{"formula": "Be2SiO4", "sg": "R-3, No. 148", "case": "holes", "xc": "r²SCAN with spin–orbit coupling", "Seebeck coefficient at 900 K (doping 1e+18 per cm³) [μV/K]": 833, "Seebeck coefficient at 900 K (doping 1e+19 per cm³) [μV/K]": 634, "Seebeck coefficient at 900 K (doping 1e+20 per cm³) [μV/K]": 436, "Seebeck coefficient at 900 K (doping 1e+21 per cm³) [μV/K]": 238}
{"formula": "Ti4GaSiC2", "sg": "P-6m2", "case": "Cd substituting for Ga, 1 in 4", "xc": "r2SCAN", "density of states within about 0.4 eV of the Fermi level [states/eV per atom]": 0.374}